DFT results

DFT-PBEsol gives Zn2PbSeTe2 (Cm, monoclinic) a lowest ω_opt(Γ) (< 0 if imaginary) of 27.64 1/cm, an average ε_∞ of 9.517 and a n_avg (long-wavelength limit, mean over directions) of 3.085.
r2SCAN+rVV10 gives Cd3MgSe4 (P-43m, cubic) a computed E_gap of 1.55 eV.
DFT-r2SCAN predicts that Ag2SrGe2 (I4/mmm, tetragonal) has a u_rms,∥c(Sr, 298 K) of 0.104 Å, a root mean square atomic displacement (Sr, ⊥ c, 298 K) of 0.095 Å, a u_rms,∥c(Ag, 298 K) of 0.109 Å, a root mean square atomic displacement (Ag, ⊥ c, 298 K) of 0.118 Å, a u_rms,∥c(Ge, 298 K) of 0.096 Å and a root mean square atomic displacement (Ge, ⊥ c, 298 K) of 0.101 Å.
HSE06 with spin–orbit coupling gives GeP2Se6 (R3, rhombohedral) a ratio of electrical conductivity to relaxation time at 600 K without doping of 0.00053 ×10¹⁸ per Ω m s and a ratio of electrical conductivity to relaxation time at 900 K without doping of 0.023 ×10¹⁸ per Ω m s.
PET-OMat-S (machine-learned potential) predicts that Ru2MoNb3 (Cmmm, orthorhombic) has a B_0 of 223 GPa.
r2SCAN+D3(BJ) predicts that La2Cs2SSe3 (P3m1, trigonal) ((0001) plane strained biaxially by +1.5%) has a lowest ω_opt(Γ) (< 0 if imaginary) of 32.52 1/cm, an average ε_∞ of 4.710, a n_avg (long-wavelength limit, mean over directions) of 2.170 and a linear birefringence (e-ray index minus o-ray index) of -0.192.
LAK predicts that MgCd5Se6 (R3) has a computed E_gap of 1.77 eV.
r2SCAN with spin–orbit coupling gives Ru2FeScC (P4/mmm, tetragonal) a magnetic anisotropy constant K of 0.43 MJ/m³ and a magnetic anisotropy energy (MAE) of 0.17 meV per magnetic atom.